[band alignment (HSE06, as a correction to r2SCAN)] Tb(SeO3)F (100) surface in P2_1/m (remark: about 0.5 eV more on a face of like energy; 4f levels left out): HSE06 hole injection barrier from cubic SiC = 1.54 eV